First-principles data

1. triclinic C4 Cr1 Hf1 Zr2 in No. 2, chemically ordered, C2/m: PBEsol volume per atom 11.5 Å³ per atom
2. tetragonal Zn3 Zr5 in No. 123: r2SCAN CIE L* 80, CIE a* -1, CIELAB yellow-blue coordinate b* 0.00, CIE 1976 a,b chroma 1
3. rhombohedral Se3 Te1 Zn4 in No. 160, Al-on-Zn substitution, 3a position with (x, y, z) = (0, 0, 0): r2SCAN+rVV10 with HSE06 band edges (0/+) CTL above the VBM 1.50 eV, (0/+) CTL below the CBM 0.02 eV
4. monoclinic Cs1 Sn1 Te3 Y1 in No. 11, 119Sn Mössbauer spectrum: r2SCAN+rVV10 chemical isomer shift of tin relative to SnO<sub>2</sub> or CaSnO<sub>3</sub> 2.84 mm/s, quadrupole splitting ΔE<sub>Q</sub> of Sn 0.78 mm/s, principal component of the electric field gradient at the tin site -9.13 ×10²¹ V/m², EFG asymmetry parameter η at the Sn site 0.41
5. Sr2CaUN4 in P2/m: r2SCAN mean Bader effective charge Q<sub>B</sub> of Sr 1.43 e, mean Bader effective charge Q<sub>B</sub> of Ca 1.47 e, mean Bader effective charge Q<sub>B</sub> of U 2.44 e, mean Bader effective charge Q<sub>B</sub> of N -1.69 e
6. monoclinic Fr2 H5 K3 in No. 12: r2SCAN+rVV10 principal component of the electric field gradient at the francium site -5.14 ×10²¹ V/m², EFG asymmetry parameter η at the Fr site 0.51
7. tetragonal Au3 Zr4 in No. 139: r2SCAN R(450 nm) 57 %, R(550 nm) 52 %, R(633 nm) 53 %, R(650 nm) 54 %
8. tetragonal Cu1 In5 in No. 123, at the lattice parameters of AuIn<sub>5</sub>: PET-OMat-S (machine-learned potential) (remark: without LO-TO splitting) highest optical phonon frequency at Γ 94 cm⁻¹